Within r2SCAN, NaNb2O5 (Cmcm) is found to have a modulus of elasticity in shear of 48 GPa and a tensile modulus of 129 GPa.